PbSnPoTe [R3m] by r²SCAN+rVV10 -> volume per atom 34.2 Å³ per atom
Tl3Mg2SnCl9 [P-3m1] by r²SCAN+rVV10 -> energy above the convex hull 54 meV per atom, E_coh 3.32 eV atom⁻¹, density ρ 4.52 g/cm3, formation energy per atom including spin-orbit coupling -1.550 eV atom⁻¹
ScMo3B4 [Amm2] by r2SCAN -> density of states at the Fermi level 0.35 per eV per atom
Zn4P2Sb3As3 [P1] by r2SCAN -> density ρ 5.193 g/cm3, ⟨d_NN⟩ 2.413 Å, length of lattice vector a 6.775 Å, unit cell dimension b 7.027 Å, c-axis length 7.064 Å, Sb–neighbour distance averaged over the 4 closest atoms 2.615 Å
Ni2SiO4 [Fd-3m], absolute temperature 300 K by r²SCAN+U -> lattice thermal conductivity 28 W/(m K), isotopically pure lattice thermal conductivity 29 W/(m K), lattice thermal conductivity κ_L for 100 nm grains 13 W/(m K), lattice component of thermal diffusivity 9.2 mm²/s, isochoric heat capacity per unit volume 3.08 MJ/(m³ K), anharmonic phonon line width in % of frequency (heat-capacity-weighted average) 0.97
BiSiF7 [P2_1] by r2SCAN -> Bi root mean square displacement (1D RMSD) at 298 K 0.081 Å, Si root mean square displacement (1D RMSD) at 298 K 0.078 Å, F root mean square displacement (1D RMSD) at 298 K 0.124 Å
KNaAuBi [P2_1/m] by r²SCAN+rVV10 -> energy above the convex hull 0.0 meV per atom, E_coh 2.56 eV atom⁻¹, density ρ 6.53 g/cm3, formation energy per atom including spin-orbit coupling -0.431 eV atom⁻¹
Mn5Si [Cmmm] by r2SCAN -> volume per atom 13.2 Å³ per atom
Ba2NdSbO6 [Fm-3m] by r2SCAN -> modulus of rigidity 69.8 GPa, modulus of elasticity in tension 179 GPa, Poisson's ratio 0.28, density ρ 6.65 g/cm3, inverse volume compressibility 137 GPa, elastic anisotropy index Aᵁ 0.61
Cs2NaInI4 [P2/m], ε_biax = +3% in the (001) plane by MACE-MPA-0 (machine-learned potential) -> volume per atom 49.9 Å³ per atom
Cs4MnS4 [P42/nmc] by r²SCAN+rVV10 shifted to the HSE06 gap -> ordinary-ray index of refraction at a wavelength of 589 nm 2.08, c-axis refractive index at 589 nm 2.40
delafossite CuFeO2 by r²SCAN+U -> average Cu vibrational frequency ω_av 158 cm⁻¹, average Fe vibrational frequency ω_av 237 cm⁻¹, average O vibrational frequency ω_av 457 cm⁻¹